First-principles data

GaAsS4 (No. 82) (in the unit cell of InAsS4) was studied in r²SCAN+D4, where its minimum optical phonon frequency ω_min at the Γ point (imaginary modes negative) equals 86.58 cm^-1, its average high-frequency dielectric constant equals 5.186, its directionally averaged long-wavelength refractive index equals 2.277 and its signed birefringence (nε − nω) equals 0.099.

Within rVV10, Nb3Te2 (No. 139) (biaxial ε∥ = -2%, (001) plane) is found to have a minimum optical phonon frequency ω_min at the Γ point (imaginary modes negative) of 55.67 cm^-1.

Within r2SCAN, CuSrSi (No. 194) is found to have a minimum optical phonon frequency ω_min at the Γ point (imaginary modes negative) of 83.96 cm^-1.

V2Pd (P4/nmm) (at 6 GPa) was studied in r2SCAN, where its minimum optical phonon frequency ω_min at the Γ point (imaginary modes negative) equals 91.55 cm^-1.

Zr2LaCaO6 (No. 155) was studied in PBEsol, where its minimum optical phonon frequency ω_min at the Γ point (imaginary modes negative) equals -101.1 cm^-1.

Pd3Al (Pm-3m) (on the lattice of Pd3In) was studied in PBEsol, where its minimum optical phonon frequency ω_min at the Γ point (imaginary modes negative) equals 99.05 cm^-1.

Within PET-MAD-S 1.6 (machine-learned potential), In5P3As2 (R3m) is found to have a minimum optical phonon frequency ω_min at the Γ point (imaginary modes negative) of 33.20 cm^-1, a direction-averaged lattice contribution to the thermal conductivity at 300 K of 29.45 W m⁻¹ K⁻¹, a phonon thermal conductivity perpendicular to the c-axis at 300 K of 30.71 W m⁻¹ K⁻¹, a κph ∥ c at 300 K of 26.93 W m⁻¹ K⁻¹ and a Tr(κL)/3 at 300 K with zero isotopic mass variance of 29.52 W m⁻¹ K⁻¹.

Sn5Ni4Ge3 (No. 215) (+1.6% axial strain in the [001] direction) was studied in PET-OMat-S (machine-learned potential), where its minimum optical phonon frequency ω_min at the Γ point (imaginary modes negative) equals 36.88 cm^-1.

Ti2Se (P63/mmc) (on the lattice of Zr2Se) was studied in MACE-MPA-0 (machine-learned potential), where its minimum optical phonon frequency ω_min at the Γ point (imaginary modes negative) equals 44.84 cm^-1.

Mg2BaP2O8 (No. 148) was studied in r2SCAN, where its minimum optical phonon frequency ω_min at the Γ point (imaginary modes negative) equals 90.55 cm^-1, its average high-frequency dielectric constant equals 2.740, its directionally averaged long-wavelength refractive index equals 1.655 and its signed birefringence (nε − nω) equals -0.002.

Within SevenNet-0 (machine-learned potential), TiFeO3 (R3c) is found to have a minimum optical phonon frequency ω_min at the Γ point (imaginary modes negative) of 131.6 cm^-1.

Within PBEsol, Co2Ba2OSe2F2 (No. 139) is found to have a minimum optical phonon frequency ω_min at the Γ point (imaginary modes negative) of 36.82 cm^-1.

Within PBEsol, SnNiPdZr (No. 216) is found to have a minimum optical phonon frequency ω_min at the Γ point (imaginary modes negative) of 83.51 cm^-1.

Cu4PtTi (No. 216) (shear strain of +4.5% between the [110] and [001] directions) was studied in PET-OMat-S (machine-learned potential), where its minimum optical phonon frequency ω_min at the Γ point (imaginary modes negative) equals 62.61 cm^-1.

PtCs2Cl2Br2 (No. 25) (biaxial ε∥ = -2%, (001) plane) was studied in HSE06, where its minimum optical phonon frequency ω_min at the Γ point (imaginary modes negative) equals 47.31 cm^-1.

Within LDA, Sn7Sb (No. 121) (in the unit cell of Sn7Ge) is found to have a minimum optical phonon frequency ω_min at the Γ point (imaginary modes negative) of 34.13 cm^-1.

Within vdW-DF3-opt2, Li2AuHf (No. 216) (in the unit cell of HfAuZn2) is found to have a minimum optical phonon frequency ω_min at the Γ point (imaginary modes negative) of 120.3 cm^-1.

1T-PdSe2 (P-3m1) (at 10 GPa) was studied in HSE12s, where its minimum optical phonon frequency ω_min at the Γ point (imaginary modes negative) equals 131.4 cm^-1.

rock-salt ScN (Fm-3m) (+3% biaxial strain in the (110) plane, other dimensions held) was studied in PBEsol, where its minimum optical phonon frequency ω_min at the Γ point (imaginary modes negative) equals 209.6 cm^-1.

Within r2SCAN, AlAgMgTe3 (No. 8) is found to have a minimum optical phonon frequency ω_min at the Γ point (imaginary modes negative) of 33.96 cm^-1.

Within PBEsol, MgSc2GeO6 (R-3) is found to have a minimum optical phonon frequency ω_min at the Γ point (imaginary modes negative) of 229.0 cm^-1, an average high-frequency dielectric constant of 4.295, a direction-averaged lattice contribution to the thermal conductivity at 300 K of 10.80 W m⁻¹ K⁻¹, a phonon thermal conductivity perpendicular to the c-axis at 300 K of 11.46 W m⁻¹ K⁻¹, a κph ∥ c at 300 K of 9.493 W m⁻¹ K⁻¹ and a Tr(κL)/3 at 300 K with zero isotopic mass variance of 10.88 W m⁻¹ K⁻¹.

Cu2GeS3 (No. 36) was studied in PET-OMat-S (machine-learned potential), where its minimum optical phonon frequency ω_min at the Γ point (imaginary modes negative) equals 58.01 cm^-1, its direction-averaged lattice contribution to the thermal conductivity at 300 K equals 4.724 W m⁻¹ K⁻¹ and its Tr(κL)/3 at 300 K with zero isotopic mass variance equals 4.757 W m⁻¹ K⁻¹. In experiments on Cu2GeS3 (phase not stated), the thermal conductivity is 1.2 W/(m K) (300 K, with excess Ge).

Within rVV10, C22I14 (No. 12) is found to have a minimum optical phonon frequency ω_min at the Γ point (imaginary modes negative) of -28.04 cm^-1.

Within MACE-MPA-0 (machine-learned potential), SnCu2Au2Sb (No. 107) is found to have a minimum optical phonon frequency ω_min at the Γ point (imaginary modes negative) of 28.43 cm^-1.